DFT results

| crystal | space group | functional | small-sphere absorption in water over the 400–700 nm range [μm²/μm³] | small-sphere absorption in water over the 700–1350 nm range [μm²/μm³] |
|---|---|---|---|---|
| ZrTi3Sb4 | R3 | r2SCAN meta-GGA | 12 | 5.0 |